Calculated properties

We ran HSE06 hybrid DFT on BaCdBe2Cl8 [#148] and found that its calculated least direct gap is 5.62 eV and its calculated band gap with spin-orbit coupling is 5.62 eV.